{"compound": "phosphorene/MoTe₂ vdW heterojunction", "method": "r2SCAN+rVV10 with HSE06 band edges", "ΔE_c (top layer relative to the bottom layer) [eV]": -0.0495}